RaW3O10 in P21/c; r2SCANh; high-frequency dielectric constant: 3.81